DFT results

Compound; Space group; Case; Functional; Remark; E_vac − E_CBM [eV]
orthorhombic ordered In0.5Ga0.5N(010) surface; Pmc21; N-terminated, with Ga beneath, from the bulk band edges; HSE06; -; 4.89
trigonal Ba2SeH2(10-11) surface; P-3m1; 17.3 Å thick layer; PBEsol; -; 0.81
monoclinic iron orthoniobate(010) surface; C2/m; terminated by half a layer of FeNbO4, with FeNbO4 beneath, from the bulk band edges; HSE06; -; 3.99
C6H4Cl2CuN2S; P21/m; (010) surface, ending in H over C, from the bulk band edges; HSE06; -; 3.41
orthorhombic Cd2OSe(100) surface; Cmc21; 3.7 Å thick layer; r2SCAN+D3(BJ)-ATM; -; 3.90
tetragonal SnCd2GeP4(100) surface; I-4; 11.6 Å thick layer; r2SCAN; -; 4.07
tetragonal MgCu2GeTe4(110) surface; I-42m; MgGeTe2-terminated, with Te beneath, from the bulk band edges; HSE06; -; 4.58
güggenite (MgCu2O3); -; (100)-oriented surface, MgCu2O3-terminated, with MgCu2O3 beneath, from the bulk band edges; HSE06; -; 2.06
orthorhombic FeCaOSe(110) surface; Cmc21; O-terminated, with Fe beneath, from the bulk band edges; r2SCAN; -; 3.23
orthorhombic lithium orthoplumbate(112) surface; Cmcm; Li-terminated, with 2 O beneath, from the bulk band edges; r2SCAN; -; 4.23
monoclinic ordered SnS0.25Se1.75; Cm; 2D sheet, 2-layer-thick film; rVV10; doubtful; 5.52
Al4GeO8; C2/m; (001) surface, ending in O over Al, from the bulk band edges; r2SCAN; -; 3.58